Task: estimate the PBE result for TbRhIn [P$\bar{6}$2m, No. 189].
Answer: shear modulus 31 GPa and tensile modulus 84 GPa

Task: estimate the r2SCAN+rVV10 result for Th(PO$_2$Cl$_2$)(PO$_4$) [P2$_1$/c, No. 14].
Answer: shear modulus 23 GPa and tensile modulus 58 GPa

Q: What does r2SCAN+rVV10 give for Rb$_4$PdC$_{16}$Br$_6$ [Cm, No. 8]?
A: The shear modulus is 35 GPa and the tensile modulus is 86 GPa.

Task: estimate the r2SCAN+U result for BaMn$_2$AcO$_6$ [Fm$\bar{3}$m, No. 225].
Answer: shear modulus 104 GPa and tensile modulus 260 GPa

Task: estimate the PBE result for Ni$_9$Ga [P4/m, No. 83] (spin polarization neglected).
Answer: shear modulus 76 GPa and tensile modulus 202 GPa

Q: What does r2SCAN+rVV10 give for tetragonal AgI [P4/nmm]?
A: The shear modulus is 6 GPa and the tensile modulus is 17 GPa.
Experiment gives AgI (wurtzite, P63mc) a shear modulus of 4.39 GPa (298 K, Hill average of measured single-crystal constants, ultrasonic pulse). Experiment gives AgI (β, P63mc) a Young's modulus of 12 GPa.

Task: estimate the PBE result for Ti$_2$ReB$_2$ [P4/mbm, No. 127].
Answer: shear modulus 192.1 GPa and tensile modulus 460 GPa

Task: estimate the r2SCAN result for GdZnSi [P6$_3$/mmc, No. 194].
Answer: shear modulus 64.5 GPa and tensile modulus 156 GPa

Task: estimate the r2SCAN result for Sm$_2$CF$_2$ [P$\bar{3}$m1, No. 164].
Answer: shear modulus 68 GPa and tensile modulus 172 GPa

Q: What does r2SCAN+rVV10 give for TlY$_2$O$_3$Cl$_3$ [P$\bar{3}$m1, No. 164]?
A: The shear modulus is 19.1 GPa and the tensile modulus is 49.9 GPa.

Task: estimate the PBE result for WMn2 [Fd-3m].
Answer: shear modulus 125 GPa and tensile modulus 329 GPa

Q: What does r2SCAN give for CrCoP [Pnma]?
A: The shear modulus is 110 GPa and the tensile modulus is 273 GPa.

Task: estimate the r2SCAN result for KZnVO$_4$ [Cc, No. 9].
Answer: shear modulus 20.1 GPa and tensile modulus 51 GPa

Task: estimate the r2SCAN+rVV10 result for ordered BaTa$_2$Se$_{2.5}$S$_{1.5}$ [Cm, No. 8].
Answer: shear modulus 38 GPa and tensile modulus 98 GPa

Q: What does r2SCAN+rVV10 give for Cs$_2$Hg$_2$ZnPo$_4$ [C222, No. 21]?
A: The shear modulus is 8 GPa and the tensile modulus is 21 GPa.

Task: estimate the r2SCAN+rVV10 result for ordered InTe$_{0.5}$S$_{0.5}$ [Pmmn, No. 59].
Answer: shear modulus 13 GPa and tensile modulus 32 GPa

Task: estimate the r2SCAN result for antifluorite Be$_2$B.
Answer: shear modulus 120 GPa and tensile modulus 283 GPa
Experimentally, it has a shear modulus of 123 GPa (ceramic, ultrasonic velocity).

Task: estimate the r2SCAN result for La$_3$Co$_2$Si$_2$N$_3$ [I4/mmm, No. 139].
Answer: shear modulus 81 GPa and tensile modulus 207 GPa

Q: What does r2SCAN give for Li$_3$Tl [Pm$\bar{3}$m, No. 221]?
A: The shear modulus is 7 GPa and the tensile modulus is 19 GPa.

Q: What does r2SCAN give for HfRuSi [P$\bar{6}$2m, No. 189]?
A: The shear modulus is 115.9 GPa and the tensile modulus is 295 GPa.

Q: What does PBE give for Er$_2$Ir$_5$B$_2$ [R$\bar{3}$m, No. 166]?
A: The shear modulus is 96.9 GPa and the tensile modulus is 253 GPa.

Q: What does r2SCAN give for Sm$_4$ThCo$_2$B$_6$ [R$\bar{3}$m, No. 166]?
A: The shear modulus is 74.4 GPa and the tensile modulus is 180 GPa.

Q: What does r2SCAN give for TiFeSi [P$\bar{6}$2m, No. 189]?
A: The shear modulus is 99.5 GPa and the tensile modulus is 247 GPa.

Q: What does r2SCAN give for NbMnCo2 [Fm-3m]?
A: The shear modulus is 94 GPa and the tensile modulus is 242 GPa.

Q: What does PBE give for ZrBH [R-3m]?
A: The shear modulus is 119 GPa and the tensile modulus is 293 GPa.

Task: estimate the r2SCAN+rVV10 result for cubic Na$_3$Bi.
Answer: shear modulus 12 GPa and tensile modulus 31 GPa

Q: What does r2SCAN give for V3Re3Os2B4 [Pm]?
A: The shear modulus is 178 GPa and the tensile modulus is 456 GPa.

Task: estimate the r2SCAN+rVV10 result for KSi$_2$O$_4$Cl [R$\bar{3}$m, No. 166].
Answer: shear modulus 14 GPa and tensile modulus 37 GPa

Task: estimate the r2SCAN result for Eu(SCN)$_2$ [C2/c, No. 15].
Answer: shear modulus 17 GPa and tensile modulus 43 GPa

Q: What does r2SCAN give for ordered Rb$_{0.5}$Na$_{0.5}$VO$_3$ [P$\bar{1}$, No. 2]?
A: The shear modulus is 10 GPa and the tensile modulus is 27 GPa.

Task: estimate the r2SCAN result for NaUO$_3$Br [Cmcm, No. 63] (spin polarization neglected).
Answer: shear modulus 10 GPa and tensile modulus 27 GPa

Q: What does r2SCAN give for ScPtBi [F-43m]?
A: The shear modulus is 48 GPa and the tensile modulus is 126 GPa.